DFT results

Zn4CdS5 [I-4m2] by PBEsol => average electron effective mass 0.16 m_e
Y2Mn3Fe [R-3m] by r2SCAN => calculated density 5.70 g cm⁻³, energy above the convex hull of competing phases 85 meV atom⁻¹, atomisation energy per atom 3.75 eV per atom, density of states at the Fermi energy 0.88 per eV per atom
In2AlNP2 [Imm2] by revPBE+D3(BJ) => cell volume per atom 19.4 Å³ per atom
GaN, -1% biaxial strain in the (0001) plane by PBE => E_strain 3.439 meV atom⁻¹, half-trace of the in-plane stress tensor (compression negative) -4.199 GPa